Computed values

ZrMo2O8 in C2/m / r²SCAN+rVV10 / hole effective mass m$_{h}$* at 16° from the (001) normal: 1.9 mₑ / effective mass of holes at 16° to the a-axis: 4.1 mₑ / hole effective mass along the b axis: 4.5 mₑ